formula, space group, method, result
YFe4In, F-43m, r²SCAN, main component Vzz of the EFG tensor at Y 0.00 ×10²¹ V/m²; main component Vzz of the EFG tensor at Fe -7.55 ×10²¹ V/m²; asymmetry parameter of the electric field gradient at Fe 0.00; main component Vzz of the EFG tensor at In 0.00 ×10²¹ V/m²
SrNi2Pt3, P6/mmm, r²SCAN, main component Vzz of the EFG tensor at Sr 3.62 ×10²¹ V/m²; asymmetry parameter of the electric field gradient at Sr 0.00; absolute value of the nuclear quadrupole coupling constant of strontium 26.7 MHz; Sr NQR frequency ν_NQR (highest line) 4.45 MHz; main component Vzz of the EFG tensor at Ni 3.04 ×10²¹ V/m²; asymmetry parameter of the electric field gradient at Ni 0.00